{"formula": "Au8Zn2Si", "sg": "Cm", "xc": "r2SCAN meta-GGA", "unit-cell volume [Å³]": 383.9, "number of atoms in the cell": 22}
{"formula": "chalcopyrite copper indium diselenide", "xc": "r2SCAN0", "unit-cell volume (Z = 4) [Å³]": 390.9}
{"formula": "Ag2BaSrSb2", "sg": "P-4m2", "xc": "DFT (PBEsol)", "unit cell volume [Å³]": 191.0, "number of atoms in the cell": 6}
{"formula": "HfTi2P4", "sg": "Immm", "xc": "MACE-MPA-0 (machine-learned potential)", "conventional cell volume [Å³]": 215.9, "number of atoms in the cell": 14, "volume per atom [Å³]": 15.42}
{"formula": "rhombohedral Cd5SeTe4", "sg": "#160", "xc": "HSE06 hybrid DFT", "unit cell volume (hexagonal axes) [Å³]": 1021, "number of atoms in the cell": 30, "volume per atom [Å³]": 34.03}
{"formula": "MS2-lithium monoboride", "xc": "r2SCAN meta-GGA", "unit-cell volume (8 atoms) [Å³]": 91.36}
{"formula": "Hf6Nb2MoIn3", "sg": "Cmmm", "xc": "PET-OMat-S (machine-learned potential)", "unit cell volume [Å³]": 499.3, "number of formula units Z": 2}
{"formula": "tetragonal Fe4CoPdNi2", "sg": "#123", "xc": "DFT (PBE)", "conventional cell volume (8 atoms) [Å³]": 97.78}
{"formula": "rhombohedral Gd2Cu5Zn2", "sg": "#166", "xc": "PBE+U", "unit-cell volume (hexagonal axes) [Å³]": 899.1, "number of atoms in the cell": 54}
{"formula": "B2 TiCo", "sg": "#221", "xc": "r2SCAN meta-GGA", "volume of the conventional unit cell [Å³]": 26.86, "number of atoms in the cell": 2, "volume per atom [Å³]": 13.43}
{"formula": "tetragonal ZnSc2SnN4", "sg": "#82", "xc": "DFT (PBEsol)", "unit cell volume [Å³]": 220.7, "number of atoms in the cell": 16, "volume per atom [Å³]": 13.79}
{"formula": "monoclinic AlBr3 (aluminum tribromide)", "sg": "#14", "xc": "HSE06 hybrid DFT", "remark": "it relaxed far from the starting structure", "unit cell volume [Å³]": 738.4, "number of atoms in the cell": 16}
{"formula": "tetragonal Cs2LiInI6", "sg": "#123", "xc": "revPBE+D3(BJ)", "cell volume (Z = 1) [Å³]": 425.9}
{"formula": "tetragonal Ag2ScSn", "sg": "#123", "xc": "SOGGA", "unit cell volume [Å³]": 76.03, "number of formula units Z": 1}
{"formula": "Au", "sg": "I4/mmm", "xc": "DFT (PBEsol)", "unit cell volume [Å³]": 34.88, "number of atoms in the cell": 2}
{"formula": "Cd2SSe", "sg": "Cm", "xc": "MACE-MPA-0 (machine-learned potential)", "unit cell volume [Å³]": 677.1, "number of formula units Z": 6}